Computed values

| Compound | Space group | Theory | Result |
|---|---|---|---|
| MgTi3N | Pm-3m | DFT (r2SCAN) | rms displacement along one axis at 0 K (Mg) 0.051 Å; rms displacement along one axis at 0 K (Ti) 0.043 Å; rms displacement along one axis at 0 K (N) 0.053 Å |
| BaAgTeF | P4/nmm | r²SCAN+rVV10 | rms displacement along one axis at 0 K (Ag) 0.054 Å; rms displacement along one axis at 0 K (Ba) 0.039 Å; rms displacement along one axis at 0 K (Te) 0.041 Å; rms displacement along one axis at 0 K (F) 0.067 Å |